Calculated properties

Calculations on orthorhombic FeB4 with PBE yield a volume of the unit cell of 72.45 Å³ and a number of formula units Z of 2. With r2SCAN, we obtain for Co8B (Fm-3m) a unit cell volume of 372.6 Å³ and a number of formula units Z of 4. With PBE+D3(BJ), we obtain for SnMoSe2S2 (Pm) a unit cell volume of 255.4 Å³ and a number of formula units Z of 2. With r²SCAN+rVV10, we obtain for Ca3MgI2Br6 (C2/m) a conventional cell volume of 787.2 Å³ and a number of atoms in the cell of 24. With PBEsol, we obtain for NaSr2AcTeSe3 (Pm) a unit-cell volume (Z = 1) of 248.1 Å³. Calculations on InGaAl6As8 (Imm2) with PET-OMAD-S (machine-learned potential) yield a volume of the conventional unit cell of 752.0 Å³ and a number of formula units Z of 2. With r²SCAN+rVV10, we obtain for K2HfI6 (Fm-3m) a unit cell volume of 1486 Å³, a number of formula units Z of 4 and a volume per atom of 41.27 Å³. Calculations on wurtzite CdTe with Stillinger-Weber (force field) yield a unit cell volume of 135.9 Å³ and a number of formula units Z of 2. With r2SCAN, we obtain for Cs6Au5I (C2/m) a conventional cell volume of 1201 Å³ and a number of atoms in the cell of 24. Calculations on α-CaF2 with vdW-DF3-opt1 yield a unit cell volume of 158.9 Å³ and a number of formula units Z of 4. With r2SCAN, we obtain for Ti2Mn2Sn (Cmmm) a cell volume of 172.6 Å³, a number of formula units Z of 2 and a volume per atom of 17.26 Å³. Calculations on MgVO2 (Fd-3m) with r²SCAN+U yield a cell volume V (Z = 16) of 619.5 Å³. With PET-OMat-S (machine-learned potential), we obtain for Ta4NbMo3C6 (Pm) a unit cell volume of 168.5 Å³ and a number of formula units Z of 1. With PBEsol, we obtain for ScTe (P63/mmc) a volume of the unit cell (8 atoms) of 194.8 Å³. With rVV10, we obtain for 6H-CdI2 (P3m1) a cell volume of 329.0 Å³ and a number of formula units Z of 3. Calculations on MgMnAu2 (P4/mmm) with r2SCAN yield a unit-cell volume (4 atoms) of 67.48 Å³. With r2SCAN, we obtain for HfSnO3 (R-3) a cell volume (hexagonal axes) of 540.3 Å³ and a number of formula units Z of 6. Calculations on AuCu3-type YPd3 with rVV10 yield a conventional cell volume (4 atoms) of 71.92 Å³. Calculations on ZrNiSn half-Heusler with r2SCAN yield a unit cell volume of 228.6 Å³ and a number of atoms in the cell of 12. Calculations on CsICl2 (R-3m) with r²SCAN+rVV10 yield a volume of the conventional unit cell (hexagonal axes, 12 atoms) of 613.9 Å³ and a volume per atom of 51.16 Å³. Calculations on Ge2Si3C5 (P3m1) with optB88-vdW yield a volume of the unit cell of 112.0 Å³ and a number of formula units Z of 1. Calculations on SrNiSn2 (Cmcm) with r2SCAN yield a volume of the unit cell of 389.6 Å³ and a number of formula units Z of 4. With r2SCAN, we obtain for paraelectric LiNbO3 a cell volume (hexagonal axes, 30 atoms) of 318.4 Å³. Calculations on BaCaPb (P4/nmm) with SCAN yield a unit-cell volume of 238.0 Å³ and a number of atoms in the cell of 6.